[DFT (PBEsol)] Fe2Ni in Cmme, no. 67 (remark: another spin order may be lower): total spin moment = 5.30 μB per formula unit
[DFT (r2SCAN)] δ-Pd2Al3 in P-3m1, no. 164: total magnetic moment = 0.00 μB/formula unit
[DFT (r2SCAN)] La6TeO12 in R-3: magnetic moment = 0.00 μB per formula unit
[r²SCAN+rVV10] Cs2VI6 in I4/mmm, no. 139: net magnetic moment = 1.00 μB per formula unit
[DFT (r2SCAN)] TlICl4 in P-1, no. 2: magnetic moment = 0.00 μB per formula unit
[PBE+D3(BJ)] MoVS3Te in P3m1, no. 156 (remark: another spin order may be lower): magnetic moment per formula unit = 0.66 μB
[r²SCAN+rVV10] Be2NpI8 in C2/m, no. 12: magnetic moment = 0.00 μB/formula unit
[DFT (r2SCAN)] BeAl2C2 in P-4m2, no. 115: magnetic moment = 0.00 μB per formula unit
[DFT (r2SCAN)] Mo2PdCu in Pmma, no. 51: total spin moment per formula unit = 0.00 μB
[DFT (r2SCAN)] Ti2ReCo in Fm-3m, no. 225: magnetic moment per formula unit = 0.00 μB
[DFT (r2SCAN)] EuCu2Ge2 in I4/mmm: magnetic moment = 0.00 μB per formula unit
[DFT (r2SCAN)] Ba6IrO2 in C2/c: magnetic moment per formula unit = 0.61 μB
[hybrid DFT (HSE06)] GeSiTe3 in P-31m, no. 162: magnetic moment = 0.00 μB/formula unit
[PBEsol+SOC] NiCoAl4 in P3m1 (remark: another spin order may be lower): net magnetic moment per formula unit = 0.58 μB
[DFT (r2SCAN)] SrTa2As2O9 in R-3m, no. 166: total magnetic moment = 0.00 μB/formula unit
[DFT (r2SCAN)] Ba2Mg in I4/mmm, no. 139: total magnetic moment per formula unit = 0.00 μB
[HSE06+D3(BJ)] HfTiVS4Te2 in Cm, no. 8 (remark: another spin order may be lower): total magnetic moment per formula unit = 1.81 μB
[DFT (r2SCAN)] K3PaU2O9 in P-3m1: magnetic moment = 0.00 μB per formula unit
[hybrid DFT (HSE06)] MgMnP in P4/nmm, no. 129 (remark: other calculations of this phase find no net moment): total spin moment = 3.92 μB per formula unit
[revTPSS] SrAg in Cmcm, no. 63: total magnetic moment = 0.00 μB/formula unit
[DFT (r2SCAN)] Ca2CuAg in Amm2, no. 38: magnetic moment = 0.00 μB per formula unit
[DFT (r2SCAN)] NaAg3Se2 in P-3m1, no. 164: net magnetic moment = 0.00 μB per formula unit
[optB86b-vdW] BaHg in Pm-3m: total spin moment per formula unit = 0.00 μB
[r²SCAN+rVV10] Cr4C2SCl2 in P63/mmc, no. 194: total spin moment = 0.00 μB/formula unit
[rev-vdW-DF2] Tm2SiI2 in R-3m, no. 166 (remark: 4f moments left out): total spin moment = 0.00 μB/formula unit
[DFT (r2SCAN)] FeRh3Zn2 in P-3m1, no. 164: total magnetic moment = 0.00 μB per formula unit
[r²SCAN+rVV10] Hf3InN in Cmcm, no. 63: total spin moment = 0.00 μB per formula unit
[DFT (r2SCAN)] Ba2LaCu2TaO8 in P4/mmm, no. 123: total magnetic moment = 0.00 μB per formula unit
[DFT (PBEsol)] PrAl2Si2 in P-3m1, no. 164 (remark: other calculations of this phase find no net moment): net magnetic moment = 2.34 μB per formula unit
[DFT (r2SCAN)] Cu4SbP10 in R3m, no. 160: net moment = 0.00 μB per formula unit
[r²SCAN+rVV10] InSi2Sb in Pc: total magnetic moment = 0.00 μB/formula unit
[DFT (r2SCAN)] potassium permanganate (KMnO4) in Pnna, no. 52: total spin moment = 0.00 μB/formula unit